Within r²SCAN, ThCr2Si2-type Pd₂BaAs₂ is found to have a highest vibration at Γ, without the longitudinal shift of 169 cm⁻¹ and a lowest optical vibration of -30 cm⁻¹.

Within r²SCAN, MgSnO3 [Pbca] is found to have a highest vibration at Γ, without the longitudinal shift of 813 cm⁻¹, a share of the strongest infrared line between 770 and 1250 cm⁻¹ in the strength of all of 1 %, a strength of the strongest infrared line between 770 and 1250 cm⁻¹ of 42 km/mol per formula unit, a strength per volume of all the infrared lines between 770 and 1250 cm⁻¹ of 1.18 km/mol per Å³ and a strongest infrared line between 770 and 1250 cm⁻¹ of 784 cm⁻¹.

Within r²SCAN, CoB (cobalt monoboride) [Pnma] is found to have a highest vibration at Γ, without the longitudinal shift of 735 cm⁻¹, a lowest optical vibration of 202 cm⁻¹ and a root-mean-square frequency of the vibrations of 450 cm⁻¹.

Within r²SCAN, Sr2RuTaO6 [P21/c] is found to have a highest vibration at Γ, without the longitudinal shift of 831 cm⁻¹.

TiN₃ [P4/nmm] was studied in r²SCAN, where its highest vibration at Γ, without the longitudinal shift equals 2295 cm⁻¹, its lowest optical vibration equals 72 cm⁻¹ and its root-mean-square frequency of the vibrations equals 725 cm⁻¹.